Computed values

Task: estimate the r2SCAN+rVV10 result for a-B₆₆N₂₆C₈ (3.087 g/cm3) (remark: a learned potential made the glass; the glass is under strong stress; this method failed its lab check; its conductivities tend to be low).
Answer: Allen-Feldman thermal conductivity (100 K) 0.490 W/(m K), Allen-Feldman thermal conductivity (150 K) 0.967 W/(m K), Allen-Feldman thermal conductivity (200 K) 1.45 W/(m K), Allen-Feldman thermal conductivity (250 K) 1.87 W/(m K), Allen-Feldman thermal conductivity (400 K) 2.73 W/(m K) and Allen-Feldman thermal conductivity (500 K) 3.06 W/(m K)

Q: What does r2SCAN+rVV10 give for a-Hf₀.₃₄Al₀.₃₁Si₀.₂₉La₀.₀₆O₁.₄₈N₀.₂₂ (remark: a learned potential made the glass; this method failed its lab check; its conductivities tend to be low)?
A: The Allen-Feldman thermal conductivity (100 K) is 0.338 W/(m K), the Allen-Feldman thermal conductivity (150 K) is 0.487 W/(m K), the Allen-Feldman thermal conductivity (200 K) is 0.601 W/(m K), the Allen-Feldman thermal conductivity (250 K) is 0.686 W/(m K), the Allen-Feldman thermal conductivity (400 K) is 0.834 W/(m K) and the Allen-Feldman thermal conductivity (500 K) is 0.883 W/(m K).

Q: What does r2SCAN+rVV10 give for a-Ge₃₆Te₃₀As₂₇P₇ (remark: a learned potential made the glass; this method failed its lab check; its conductivities tend to be low)?
A: The Allen-Feldman thermal conductivity (600 K) is 0.165 W/(m K).

Q: What does r2SCAN+rVV10 give for amorphous Zn65Ge25Ga10 oxide (remark: a learned potential made the glass; this method failed its lab check; its conductivities tend to be low)?
A: The Allen-Feldman thermal conductivity (600 K) is 0.795 W/(m K).

Task: estimate the r2SCAN+rVV10 result for amorphous Y₂O₃-doped ZrO₂ (18.3 mol% Y₂O₃) (remark: a learned potential made the glass; this method failed its lab check; its conductivities tend to be low).
Answer: Allen-Feldman thermal conductivity (100 K) 0.505 W/(m K), Allen-Feldman thermal conductivity (150 K) 0.709 W/(m K), Allen-Feldman thermal conductivity (200 K) 0.851 W/(m K), Allen-Feldman thermal conductivity (250 K) 0.947 W/(m K), Allen-Feldman thermal conductivity (400 K) 1.09 W/(m K) and Allen-Feldman thermal conductivity (500 K) 1.14 W/(m K)

Task: estimate the r2SCAN+rVV10 result for amorphous Ta52Bi35Ge13 oxide (remark: a learned potential made the glass; this method failed its lab check; its conductivities tend to be low).
Answer: Allen-Feldman thermal conductivity (600 K) 0.683 W/(m K)

Task: estimate the r2SCAN+rVV10 result for a-La₂O₃-Al₂O₃-ZrO₂ (29.6 mol% Al₂O₃ and 26.1 mol% ZrO₂, balance La₂O₃) (remark: a learned potential made the glass; this method failed its lab check; its conductivities tend to be low).
Answer: Allen-Feldman thermal conductivity (600 K) 0.908 W/(m K)

Q: What does r2SCAN+rVV10 give for amorphous In73Si27 oxide (remark: a learned potential made the glass; this method failed its lab check; its conductivities tend to be low)?
A: The Allen-Feldman thermal conductivity (600 K) is 0.757 W/(m K).

Task: estimate the r2SCAN+rVV10 result for a-Al₂O₃-B₂O₃ (29 mol% B₂O₃, balance Al₂O₃) (remark: a learned potential made the glass; this method failed its lab check; its conductivities tend to be low).
Answer: Allen-Feldman thermal conductivity (100 K) 0.485 W/(m K), Allen-Feldman thermal conductivity (150 K) 0.755 W/(m K), Allen-Feldman thermal conductivity (200 K) 0.963 W/(m K), Allen-Feldman thermal conductivity (250 K) 1.12 W/(m K), Allen-Feldman thermal conductivity (400 K) 1.38 W/(m K) and Allen-Feldman thermal conductivity (500 K) 1.47 W/(m K)

Task: estimate the r2SCAN+rVV10 result for a-In₂O₃-ZnO-GeO₂ (34.1 mol% GeO₂ and 22 mol% In₂O₃, balance ZnO) (remark: a learned potential made the glass; this method failed its lab check; its conductivities tend to be low).
Answer: Allen-Feldman thermal conductivity (600 K) 0.805 W/(m K)

Q: What does r2SCAN+rVV10 give for a-Zn₀.₇₅Sn₀.₂In₀.₀₅O₁.₂₂₅ (remark: a learned potential made the glass; this method failed its lab check; its conductivities tend to be low)?
A: The Allen-Feldman thermal conductivity (100 K) is 0.457 W/(m K), the Allen-Feldman thermal conductivity (150 K) is 0.587 W/(m K), the Allen-Feldman thermal conductivity (200 K) is 0.675 W/(m K), the Allen-Feldman thermal conductivity (250 K) is 0.734 W/(m K), the Allen-Feldman thermal conductivity (400 K) is 0.823 W/(m K) and the Allen-Feldman thermal conductivity (500 K) is 0.849 W/(m K).

Task: estimate the r2SCAN+rVV10 result for a-Se₃₉S₂₈Si₁₈Te₁₅ (remark: a learned potential made the glass; this method failed its lab check; its conductivities tend to be low).
Answer: Allen-Feldman thermal conductivity (100 K) 0.121 W/(m K), Allen-Feldman thermal conductivity (150 K) 0.128 W/(m K), Allen-Feldman thermal conductivity (200 K) 0.132 W/(m K), Allen-Feldman thermal conductivity (250 K) 0.134 W/(m K), Allen-Feldman thermal conductivity (400 K) 0.137 W/(m K) and Allen-Feldman thermal conductivity (500 K) 0.138 W/(m K)

Task: estimate the r2SCAN+rVV10 result for a-Si₀.₇₅Zr₀.₂₅ON₀.₆₇ (remark: a learned potential made the glass; this method failed its lab check; its conductivities tend to be low).
Answer: Allen-Feldman thermal conductivity (100 K) 0.411 W/(m K), Allen-Feldman thermal conductivity (150 K) 0.590 W/(m K), Allen-Feldman thermal conductivity (200 K) 0.720 W/(m K), Allen-Feldman thermal conductivity (250 K) 0.818 W/(m K), Allen-Feldman thermal conductivity (400 K) 0.995 W/(m K) and Allen-Feldman thermal conductivity (500 K) 1.06 W/(m K)

Q: What does r2SCAN+rVV10 give for a-Hf₀.₆Al₀.₄O₀.₈₈N₀.₆₁ (remark: a learned potential made the glass; this method failed its lab check; its conductivities tend to be low)?
A: The Allen-Feldman thermal conductivity (100 K) is 0.349 W/(m K), the Allen-Feldman thermal conductivity (150 K) is 0.496 W/(m K), the Allen-Feldman thermal conductivity (200 K) is 0.616 W/(m K), the Allen-Feldman thermal conductivity (250 K) is 0.709 W/(m K), the Allen-Feldman thermal conductivity (400 K) is 0.870 W/(m K) and the Allen-Feldman thermal conductivity (500 K) is 0.923 W/(m K).

Task: estimate the r2SCAN+rVV10 result for a-Si₀.₃N₀.₂₂H₀.₄₈ (2.353 g/cm3) (remark: a learned potential made the glass; the glass is under strong stress; this method failed its lab check; its conductivities tend to be low).
Answer: Allen-Feldman thermal conductivity (600 K) 1.16 W/(m K)

Task: estimate the r2SCAN+rVV10 result for a-La₂O₃-TiO₂ (34.2 mol% La₂O₃, balance TiO₂) (remark: a learned potential made the glass; this method failed its lab check; its conductivities tend to be low).
Answer: Allen-Feldman thermal conductivity (600 K) 0.926 W/(m K)

Task: estimate the r2SCAN+rVV10 result for a-Se₄₄Ge₂₄Sb₁₉S₁₃ (remark: a learned potential made the glass; this method failed its lab check; its conductivities tend to be low).
Answer: Allen-Feldman thermal conductivity (100 K) 0.140 W/(m K), Allen-Feldman thermal conductivity (150 K) 0.149 W/(m K), Allen-Feldman thermal conductivity (200 K) 0.153 W/(m K), Allen-Feldman thermal conductivity (250 K) 0.155 W/(m K), Allen-Feldman thermal conductivity (400 K) 0.158 W/(m K) and Allen-Feldman thermal conductivity (500 K) 0.158 W/(m K)

Task: estimate the r2SCAN+rVV10 result for amorphous Ta₂O₅/La₂O₃-doped HfO₂ (8.3 mol% Ta₂O₅ and 2.8 mol% La₂O₃) (remark: a learned potential made the glass; this method failed its lab check; its conductivities tend to be low).
Answer: Allen-Feldman thermal conductivity (100 K) 0.404 W/(m K), Allen-Feldman thermal conductivity (150 K) 0.554 W/(m K), Allen-Feldman thermal conductivity (200 K) 0.669 W/(m K), Allen-Feldman thermal conductivity (250 K) 0.755 W/(m K), Allen-Feldman thermal conductivity (400 K) 0.895 W/(m K) and Allen-Feldman thermal conductivity (500 K) 0.939 W/(m K)

Task: estimate the r2SCAN+rVV10 result for a-As₀.₁Se₀.₉ (remark: a learned potential made the glass; this method failed its lab check; its conductivities tend to be low).
Answer: Allen-Feldman thermal conductivity (100 K) 0.126 W/(m K), Allen-Feldman thermal conductivity (150 K) 0.132 W/(m K), Allen-Feldman thermal conductivity (200 K) 0.134 W/(m K), Allen-Feldman thermal conductivity (250 K) 0.136 W/(m K), Allen-Feldman thermal conductivity (400 K) 0.137 W/(m K) and Allen-Feldman thermal conductivity (500 K) 0.137 W/(m K)

Q: What does r2SCAN+rVV10 give for a-C–H (60 at.% C and 40 at.% H, 2.391 g/cm3) (remark: a learned potential made the glass; the glass is under strong stress; this method failed its lab check; its conductivities tend to be low)?
A: The Allen-Feldman thermal conductivity (100 K) is 0.400 W/(m K), the Allen-Feldman thermal conductivity (150 K) is 0.710 W/(m K), the Allen-Feldman thermal conductivity (200 K) is 1.00 W/(m K), the Allen-Feldman thermal conductivity (250 K) is 1.26 W/(m K), the Allen-Feldman thermal conductivity (400 K) is 1.82 W/(m K) and the Allen-Feldman thermal conductivity (500 K) is 2.06 W/(m K).

Q: What does r2SCAN+rVV10 give for a-Al₂O₃-SiO₂ (30.5 mol% SiO₂, balance Al₂O₃) (remark: a learned potential made the glass; this method failed its lab check; its conductivities tend to be low)?
A: The Allen-Feldman thermal conductivity (600 K) is 1.71 W/(m K).

Q: What does r2SCAN+rVV10 give for amorphous Hf67Mg33 oxide (remark: a learned potential made the glass; this method failed its lab check; its conductivities tend to be low)?
A: The Allen-Feldman thermal conductivity (100 K) is 0.394 W/(m K), the Allen-Feldman thermal conductivity (150 K) is 0.560 W/(m K), the Allen-Feldman thermal conductivity (200 K) is 0.687 W/(m K), the Allen-Feldman thermal conductivity (250 K) is 0.779 W/(m K), the Allen-Feldman thermal conductivity (400 K) is 0.925 W/(m K) and the Allen-Feldman thermal conductivity (500 K) is 0.970 W/(m K).

Task: estimate the r2SCAN+rVV10 result for a-Ge₀.₂Se₀.₈ (remark: a learned potential made the glass; this method failed its lab check; its conductivities tend to be low).
Answer: Allen-Feldman thermal conductivity (600 K) 0.134 W/(m K)

Q: What does r2SCAN+rVV10 give for a-Al₀.₂₈₅₇Mg₀.₁₄₂₉O₀.₅₇₁₄ (remark: a learned potential made the glass; this method failed its lab check; its conductivities tend to be low)?
A: The Allen-Feldman thermal conductivity (600 K) is 1.81 W/(m K).

Q: What does r2SCAN+rVV10 give for amorphous H50B20N18C12 at 1.810 g/cm³ (remark: a learned potential made the glass; the glass is under strong stress; this method failed its lab check; its conductivities tend to be low)?
A: The Allen-Feldman thermal conductivity (100 K) is 0.405 W/(m K), the Allen-Feldman thermal conductivity (150 K) is 0.611 W/(m K), the Allen-Feldman thermal conductivity (200 K) is 0.772 W/(m K), the Allen-Feldman thermal conductivity (250 K) is 0.900 W/(m K), the Allen-Feldman thermal conductivity (400 K) is 1.16 W/(m K) and the Allen-Feldman thermal conductivity (500 K) is 1.26 W/(m K).

Q: What does r2SCAN+rVV10 give for amorphous P10As5Te50S35 (remark: a learned potential made the glass; this method failed its lab check; its conductivities tend to be low)?
A: The Allen-Feldman thermal conductivity (600 K) is 0.137 W/(m K).

Task: estimate the r2SCAN+rVV10 result for amorphous GeO₂-doped In₂O₃ (23 mol% GeO₂) (remark: a learned potential made the glass; this method failed its lab check; its conductivities tend to be low).
Answer: Allen-Feldman thermal conductivity (100 K) 0.441 W/(m K), Allen-Feldman thermal conductivity (150 K) 0.572 W/(m K), Allen-Feldman thermal conductivity (200 K) 0.660 W/(m K), Allen-Feldman thermal conductivity (250 K) 0.718 W/(m K), Allen-Feldman thermal conductivity (400 K) 0.806 W/(m K) and Allen-Feldman thermal conductivity (500 K) 0.832 W/(m K)

Q: What does r2SCAN+rVV10 give for a-Te₄₅Ge₄₄Se₁₁ (remark: a learned potential made the glass; this method failed its lab check; its conductivities tend to be low)?
A: The Allen-Feldman thermal conductivity (600 K) is 0.157 W/(m K).

Task: estimate the r2SCAN+rVV10 result for amorphous Ga30Se70 (remark: a learned potential made the glass; this method failed its lab check; its conductivities tend to be low).
Answer: Allen-Feldman thermal conductivity (100 K) 0.154 W/(m K), Allen-Feldman thermal conductivity (150 K) 0.166 W/(m K), Allen-Feldman thermal conductivity (200 K) 0.170 W/(m K), Allen-Feldman thermal conductivity (250 K) 0.173 W/(m K), Allen-Feldman thermal conductivity (400 K) 0.176 W/(m K) and Allen-Feldman thermal conductivity (500 K) 0.176 W/(m K)

Q: What does r2SCAN+rVV10 give for amorphous Al₂O₃/Ta₂O₅-doped HfO₂ (13.5 mol% Al₂O₃ and 4.1 mol% Ta₂O₅) (remark: a learned potential made the glass; this method failed its lab check; its conductivities tend to be low)?
A: The Allen-Feldman thermal conductivity (600 K) is 0.978 W/(m K).

Task: estimate the r2SCAN+rVV10 result for a-TiO₂-ZrO₂ (40 mol% ZrO₂, balance TiO₂) (remark: a learned potential made the glass; this method failed its lab check; its conductivities tend to be low).
Answer: Allen-Feldman thermal conductivity (100 K) 0.496 W/(m K), Allen-Feldman thermal conductivity (150 K) 0.734 W/(m K), Allen-Feldman thermal conductivity (200 K) 0.908 W/(m K), Allen-Feldman thermal conductivity (250 K) 1.03 W/(m K), Allen-Feldman thermal conductivity (400 K) 1.23 W/(m K) and Allen-Feldman thermal conductivity (500 K) 1.29 W/(m K)

Q: What does r2SCAN+rVV10 give for a-HfO₂-Ta₂O₅-La₂O₃ (25 mol% Ta₂O₅ and 17.9 mol% La₂O₃, balance HfO₂) (remark: a learned potential made the glass; this method failed its lab check; its conductivities tend to be low)?
A: The Allen-Feldman thermal conductivity (100 K) is 0.387 W/(m K), the Allen-Feldman thermal conductivity (150 K) is 0.521 W/(m K), the Allen-Feldman thermal conductivity (200 K) is 0.622 W/(m K), the Allen-Feldman thermal conductivity (250 K) is 0.696 W/(m K), the Allen-Feldman thermal conductivity (400 K) is 0.816 W/(m K) and the Allen-Feldman thermal conductivity (500 K) is 0.854 W/(m K).